| formula | space group | method | result |
|---|---|---|---|
| HoCo6Ge6 | P6/mmm | PBE | unit cell volume (13 atoms) 176.2 Å³ |
| ordered In0.2Al0.8As0.8Sb0.2 | I-4m2, No. 119 | PET-MAD-S 1.6 (machine-learned potential) | unit cell volume (20 atoms) 504.6 Å³ |
| WCo4NiSi9 | R3m | PBEsol | unit cell volume (hexagonal axes, Z = 3) 580.5 Å³ |
| KAu4In4 | P4_2/nmc, No. 137 | r2SCAN+rVV10 | unit cell volume (Z = 2) 437.9 Å³ |
| Li2CdBr4 | Pmn2_1, No. 31 | r2SCAN+rVV10 | unit cell volume 392.3 Å³; number of formula units Z 2; volume per atom 28.02 Å³ |
| BaSrSTe | R3m, No. 160 | r²SCAN | unit cell volume (hexagonal axes) 422.7 Å³; number of formula units Z 3 |
| CoGa | R-3m, No. 166 | PBEsol | unit cell volume (hexagonal axes, Z = 3) 68.70 Å³; volume per atom 11.45 Å³ |
| ordered Zr0.5Ti0.5S3 | Pm, No. 6 | optB86b-vdW | unit cell volume 156.6 Å³; number of atoms in the cell 8; volume per atom 19.58 Å³ |
| Fr2ZnH4 | I4/mmm, No. 139 | SOGGA | unit cell volume 249.5 Å³; number of formula units Z 2 |
| cubic perovskite CsSnF3 | - | LDA | unit cell volume 99.82 Å³; number of atoms in the cell 5; volume per atom 19.96 Å³ |
| Ag4Cd2SiGeS8 | Pm, No. 6 | SevenNet-0 (machine-learned potential) | unit cell volume 374.1 Å³; number of formula units Z 1 |
| CaZnO2 | Pnma, No. 62 | r²SCAN | unit cell volume 191.7 Å³; number of atoms in the cell 16; volume per atom 11.98 Å³ |
| GaSb | - | PET-OMat-S (machine-learned potential) | unit cell volume 240.1 Å³; number of atoms in the cell 8 |
| Zr4NiPd | P4/mcc, No. 124 | r²SCAN | unit cell volume (12 atoms) 231.1 Å³ |
| sperrylite (PtAs2) | - | SevenNet-l3i5 (machine-learned potential) | unit cell volume 223.1 Å³; number of atoms in the cell 12 |
| WMo2VSe8 | Pmm2, No. 25 | rev-vdW-DF2 | unit cell volume 244.0 Å³; number of formula units Z 1 |
| Cs4AuBr2Cl | P2/m | PBEsol | unit cell volume 357.9 Å³; number of atoms in the cell 8 |
| Cu7Ag | P-6m2, No. 187 | EAM (force field) | unit cell volume 100.8 Å³; number of atoms in the cell 8; volume per atom 12.60 Å³ |
| CoPd2PtGe8 | C2, No. 5 | r²SCAN | unit cell volume (24 atoms) 396.7 Å³ |
| B2 RuSi | - | r²SCAN | unit cell volume 24.80 Å³; number of atoms in the cell 2 |
| SrScAgSe3 | Cmcm, No. 63 | MACE-MPA-0+D3(BJ) (machine-learned potential) | unit cell volume (Z = 4) 552.1 Å³ |
| AuTaBr6 | R-3 | PBEsol | unit cell volume (hexagonal axes, Z = 3) 658.2 Å³ |
| HfVO4 | P2/c, No. 13 | r2SCAN+U | unit cell volume 123.4 Å³; number of formula units Z 2 |
| ZrTaAg | P4/nmm | rev-vdW-DF2 | unit cell volume 114.1 Å³; number of atoms in the cell 6 |